DFT results

| crystal | symmetry | method | quasi-particle gap from single-shot GW [eV] | lab value |
|---|---|---|---|---|
| MgAg₂SiTe₄ | I4̄ | G₀W₀@r2SCAN | 1.98 | - |
| LaPO₄ | P6₂22 | G₀W₀@r2SCAN | 8.57 | LaPO4 (P21/c): band gap 8.7 eV |